Simulation summary

r²SCAN gives Ni$_2$Pt$_9$Au [No. 123] a states at Fermi level with spin-orbit coupling of 1.23 per eV per atom.